Calculated properties

Formula & Symmetry & Method & Result \\
\hline
La3Co2In3 & C2/m, no. 12 & DFT (r2SCAN) & unscreened intraband plasma energy 2.65 eV; smallest principal Drude plasma energy ħω_p 2.07 eV; ħω of the lowest plasmon 12.44 eV; absorptance averaged over the solar spectrum in the opaque limit 45 %; luminous transmittance T_lum for a 10 nm thin film 23 %; width of the hyperbolic frequency range 0.00 eV \\
CdZn3Ni4Pd2Pt2O16 & Pmm2, no. 25 & Boltzmann equation in r2SCAN+U & κC/(κP + κC) at T = 300 K (r2SCAN+U phonon BTE) 2.07 %; mean phonon Γ/ω at 300 K (r2SCAN+U BTE) 0.95 % \\
CuAu-ordered CuInS2 & P-4m2, no. 115 & HSE06+SOC & undoped Seebeck coefficient at 600 K -634 uV/K; undoped Seebeck coefficient at 900 K -393 uV/K \\
Sr2Ni2GeN & Immm, no. 71 & DFT (r2SCAN) & average partial charge on strontium by Bader partitioning 1.36 e; average partial charge on nickel by Bader partitioning -0.23 e; average partial charge on germanium by Bader partitioning -0.76 e; average partial charge on nitrogen by Bader partitioning -1.51 e \\